DFT results

| compound | space group | functional | result |
|---|---|---|---|
| MnS | Pbcm | r2SCAN meta-GGA | cell volume 189.1 Å³; number of formula units Z 4; volume per atom 23.64 Å³ |
| Sr3Ca3Ga4P8 | C2 | DFT (PBEsol) | cell volume 829.3 Å³; number of formula units Z 2; volume per atom 23.04 Å³ |
| MnCr2CuN | P4/mmm | HSE06 hybrid DFT | cell volume 66.51 Å³; number of atoms in the cell 5 |
| ordered Hf$_{0.5}$Ti$_{0.5}$O$_2$ | Pmmm | CHGNet 0.3.0 (machine-learned potential) | cell volume 140.6 Å³; number of atoms in the cell 12; volume per atom 11.72 Å³ |
| P$_2$S$_{31}$Ti$_{15}$ | R3m | HSE06+D3 | cell volume (hexagonal axes) 2832 Å³; number of formula units Z 3 |
| Pd5Ag2Au | Cmmm | r2SCAN+rVV10 | cell volume (Z = 2) 248.1 Å³ |
| AgGeZr | I4/mmm | PET-OMat-S (machine-learned potential) | cell volume 225.0 Å³; number of formula units Z 4 |
| BaGaSnH | P3m1 | DFT (PBE) | cell volume (Z = 1) 98.94 Å³; volume per atom 24.73 Å³ |
| SrPbCl4 | P4/mmm | DFT-LDA | cell volume 158.2 Å³; number of atoms in the cell 6; volume per atom 26.37 Å³ |
| Au$_3$Ba$_3$Zn | C2/m | r2SCAN meta-GGA | cell volume (28 atoms) 879.2 Å³ |
| Al$_2$NiRu | P4/mmm | MACE-MPA-0 (machine-learned potential) | cell volume (4 atoms) 51.62 Å³ |
| RbAlTe2 | I-4m2 | r2SCAN meta-GGA | cell volume 278.3 Å³; number of formula units Z 2; volume per atom 34.79 Å³ |